| Crystal | Space group | Method | Vibrational free energy (50 K) [meV/atom] | Vibrational free energy (100 K) [meV/atom] | Vibrational free energy (200 K) [meV/atom] | Vibrational free energy (298 K) [meV/atom] | Vibrational free energy (600 K) [meV/atom] | Vibrational free energy (1000 K) [meV/atom] |
|---|---|---|---|---|---|---|---|---|
| Sc4ZrN4 | I4/m | r2SCAN meta-GGA | 65 | 64 | 58 | 44 | -36 | -197 |
| zinc silicate-III | Pnma | r2SCAN meta-GGA | 79 | 77 | 69 | 53 | -28 | -189 |
| Ba4Hf3O10 | I4/mmm | r2SCAN meta-GGA | 50 | 47 | 33 | 9 | -101 | -305 |
| Sr2ScGaS5 | Cmc2_1 | r2SCAN meta-GGA | 36 | 33 | 16 | -11 | -135 | -359 |
| SbSiTe3 | R-3 | r2SCAN+rVV10 | 24 | 17 | -11 | -50 | -212 | -487 |